Simulation summary

Formula; Space group; Case; Method; Remark; Result
BaPd2Al3; Cmcm; -; DFT-r2SCAN; -; "mean Bader charge on barium atoms 1.12 e; mean Bader charge on palladium atoms -2.19 e; mean Bader charge on aluminum atoms 1.09 e"
orthorhombic YGe(111)/trigonal CaZn2P2(0001); -; -; r2SCAN+rVV10; this method failed a lab check: work of separation; work of separation 1.30 J/m^2
palladium diantimonide; Fm-3m; -; HSEsol; -; lowest zone-center optical phonon frequency (negative if imaginary) 112.9 cm-1
MgHg3Se4; I-42m; electrons; r2SCAN + spin-orbit coupling; The undoped crystal's own electrons and holes change the coefficient by 10 μV/K or more up to 10¹⁸ per cm³ at 600 K and up to 10¹⁸ at 900 K, and the second set's often at heavier doping and lower temperature too. Those values hang on the gap, and on giving electrons and holes the same relaxation time. r2SCAN usually makes a gap too narrow. HSE06 gives these bands a gap of 0.69 eV; "S at carrier concentration 1e+18 cm⁻³ and T = 300 K -126 μV K⁻¹; S at carrier concentration 1e+19 cm⁻³ and T = 300 K -45 μV K⁻¹"
cristobalite-type PNO; I2_12_12_1; -; DFT-PBEsol; doubtful: two programs disagree under PBEsol; "orientation-averaged phonon thermal conductivity at 300 K 48.81 W/m-K; direction-averaged lattice contribution to the thermal conductivity at 300 K with every element isotopically pure 48.87 W/m-K"
Y2ScRhGa3Si2; Amm2; -; DFT-r2SCAN; -; "free-carrier plasma energy without interband screening 2.85 eV; unscreened plasma energy (minimum over polarisation directions) 2.70 eV; lowest bulk plasmon energy 15.25 eV; solar-weighted absorptance of an optically thick sample 49 %; luminous transmittance T_lum for a 10 nm thin film 22 %; hyperbolic spectral bandwidth Δ(ħω) 0.00 eV"
Ag2HgSnTe2S2; Fmm2; -; r2SCAN + spin-orbit coupling; The undoped crystal's own electrons and holes change the coefficient by 10 μV/K or more up to 10¹⁹ per cm³ at 300 K, up to 10²⁰ at 600 K and up to 10²⁰ at 900 K, and the second set's often at heavier doping and lower temperature too. Those values, of which some even have their sign reversed, hang on the overlap, and on giving electrons and holes the same relaxation time. r2SCAN can close a real gap. HSE06 gives these bands a gap of 0.29 eV; "undoped Seebeck coefficient at 300 K in the density-of-states scattering model -58 μV K⁻¹; undoped Seebeck coefficient at 600 K in the density-of-states scattering model -32 μV K⁻¹; undoped Seebeck coefficient at 900 K in the density-of-states scattering model -29 μV K⁻¹"
orthorhombic iron diphosphide (010)/orthorhombic magnesium heptaboride (011) interface; -; -; r2SCAN+rVV10 with HSE06 band edges; -; "valence band offset of FeP2 with respect to MgB7 -0.408 eV; conduction band offset of FeP2 with respect to MgB7 -0.946 eV"
m-zirconia; -; titanium–yttrium complex (TiZr–YZr); DFT-HSE06; "the host may rearrange around Ti_Zr–Y_Zr(+1); shallow levels aren't counted"; maximum stable charge 1 e
Nb4NiInC2; P-6m2; -; DFT-r2SCAN; -; "ε2 at 0.5 eV excluding the intraband (Drude) term 36; ε2 at 0.75 eV excluding the intraband (Drude) term 39; ε2 at 1 eV excluding the intraband (Drude) term 40; ε2 at 1.25 eV excluding the intraband (Drude) term 32; ε2 at 1.5 eV excluding the intraband (Drude) term 32; ε2 at 2 eV excluding the intraband (Drude) term 23"
CaAg2Te2; P-3m1; -; HSE06 + spin-orbit coupling; -; S (undoped, 900 K) -477 μV K⁻¹
K3Bi3USe8; R-3m; -; r2SCAN+rVV10; -; electron effective mass m* 9.50 m_0